{"compound": "Sc4Co", "space_group": "I4/m", "method": "DFT-PBEsol", "cell volume per atom [Å³ per atom]": 20}
{"compound": "P-4m2 AlInP2(100) [zincblende (110)] on a Fm-3m CrN(100) substrate", "method": "r2SCAN+rVV10", "W_sep [J m-2]": 1.10, "closest atomic contact across the interface [angstrom]": 1.94, "interfacial dipole energy [eV]": 1.13}